First-principles data

r2SCAN+rVV10 gives a-Si0.77Ca0.23Ox (remark: a learned potential made the glass) a phonon entropy at room temperature of 1.88 k_B per atom and an E_ZPE of 96.4 meV/atom.
DFT (r2SCAN) predicts that Fe0.65B0.28C0.07 metallic glass (remark: a learned potential made the glass) has a phonon entropy at room temperature of 2.61 k_B per atom and an E_ZPE of 59.0 meV/atom.
r2SCAN+rVV10 gives amorphous Ge32Te68 (remark: a learned potential made the glass) a phonon entropy at room temperature of 5.70 k_B per atom and an E_ZPE of 19.9 meV/atom.
DFT (r2SCAN) predicts that Co0.62B0.22Zr0.16 metallic glass (remark: a learned potential made the glass) has a phonon entropy at room temperature of 3.10 k_B per atom and an E_ZPE of 48.1 meV/atom.
r2SCAN+rVV10 gives amorphous silicon magnesium yttrium boron oxynitride (Si0.62Mg0.17Y0.11B0.1O1.255N0.314) (remark: a learned potential made the glass) a phonon entropy at room temperature of 1.72 k_B per atom and an E_ZPE of 99.1 meV/atom.
r2SCAN+rVV10 gives a-Na0.34Si0.34Al0.32O1.33 (remark: a learned potential made the glass) a phonon entropy at room temperature of 2.07 k_B per atom and an E_ZPE of 87.0 meV/atom.
r2SCAN+rVV10 gives amorphous Ge17In12Te71 (remark: a learned potential made the glass) a phonon entropy at room temperature of 5.83 k_B per atom and an E_ZPE of 18.8 meV/atom.
r2SCAN+rVV10 gives a-Ta0.74Zr0.21Si0.05O2.37 (remark: a learned potential made the glass) a phonon entropy at room temperature of 2.39 k_B per atom and an E_ZPE of 72.7 meV/atom.
r2SCAN+rVV10 gives amorphous Zr2Al2O7 (remark: a learned potential made the glass) a phonon entropy at room temperature of 1.92 k_B per atom and an E_ZPE of 78.9 meV/atom.
r2SCAN+rVV10 predicts that a-Hf0.62Ta0.38O2.19 (remark: a learned potential made the glass) has a phonon entropy at room temperature of 2.43 k_B per atom and an E_ZPE of 69.7 meV/atom.
DFT (r2SCAN) gives palladium-silicon metallic glass (80 at.% Pd and 20 at.% Si) (remark: a learned potential made the glass) a phonon entropy at room temperature of 4.33 k_B per atom and an E_ZPE of 30.5 meV/atom.
r2SCAN+rVV10 gives amorphous Ga76Zn24 oxide (remark: a learned potential made the glass) a phonon entropy at room temperature of 2.43 k_B per atom and an E_ZPE of 68.7 meV/atom.
r2SCAN+rVV10 predicts that a-Hf0.52Si0.32Sr0.16O1.84 (remark: a learned potential made the glass) has a phonon entropy at room temperature of 2.33 k_B per atom and an E_ZPE of 77.1 meV/atom.
r2SCAN+rVV10 gives a-Ta0.48Ti0.27La0.25O2.12 (remark: a learned potential made the glass) a phonon entropy at room temperature of 2.50 k_B per atom and an E_ZPE of 68.4 meV/atom.
r2SCAN+rVV10 gives a-CH (atomic ratio C:H = 57:43, 1.752 g/cc) (remark: a learned potential made the glass) a phonon entropy at room temperature of 0.684 k_B per atom and an E_ZPE of 228 meV/atom.
r2SCAN+rVV10 gives amorphous silicon-carbon-nitrogen (9 at.% Si, 85 at.% C and 6 at.% N, 3.176 g/cc) (remark: a learned potential made the glass; the glass is under strong stress) a phonon entropy at room temperature of 0.600 k_B per atom and an E_ZPE of 158 meV/atom.
DFT (r2SCAN) predicts that amorphous Fe42B33Co25 (remark: a learned potential made the glass) has a phonon entropy at room temperature of 2.66 k_B per atom and an E_ZPE of 57.2 meV/atom.
DFT (r2SCAN) predicts that Fe0.59B0.28Mo0.13 metallic glass (remark: a learned potential made the glass) has a phonon entropy at room temperature of 2.79 k_B per atom and an E_ZPE of 54.0 meV/atom.
r2SCAN+rVV10 gives amorphous In73Sn27 oxide (remark: a learned potential made the glass) a phonon entropy at room temperature of 2.62 k_B per atom and an E_ZPE of 62.4 meV/atom.
DFT (r2SCAN) gives Fe0.51Co0.34Ta0.15 metallic glass (remark: a learned potential made the glass; some cells are partly ordered) a phonon entropy at room temperature of 3.75 k_B per atom and an E_ZPE of 34.7 meV/atom.
r2SCAN+rVV10 predicts that amorphous Sb27As17Te50Se6 (remark: a learned potential made the glass) has a phonon entropy at room temperature of 5.83 k_B per atom and an E_ZPE of 18.8 meV/atom.
r2SCAN+rVV10 predicts that amorphous aluminum boron oxynitride (Al0.53B0.47O1.186N0.209) (remark: a learned potential made the glass) has a phonon entropy at room temperature of 1.47 k_B per atom and an E_ZPE of 111 meV/atom.
r2SCAN+rVV10 gives amorphous aluminum silicon oxynitride (Al0.65Si0.35O0.67N0.67) (remark: a learned potential made the glass) a phonon entropy at room temperature of 1.43 k_B per atom and an E_ZPE of 99.2 meV/atom.
r2SCAN+rVV10 predicts that amorphous Ta58Ge31Al11 oxide (remark: a learned potential made the glass) has a phonon entropy at room temperature of 2.31 k_B per atom and an E_ZPE of 76.1 meV/atom.